First-principles data

| Compound | Space group | Method | Sommerfeld coefficient [mJ/(mol K²)] |
|---|---|---|---|
| MnAl₂Ga | P4₂/mnm, No. 136 | PBEsol+DMFT | 14.372 |
| Ni₄Al₃ | I4/mmm, No. 139 | PBEsol+DMFT | 12.705 |